Simulation summary

PET-OMat-S (machine-learned potential) predicts that YAg in Cmcm has a volume of the unit cell of 198.4 Å³ and a number of atoms in the cell of 8.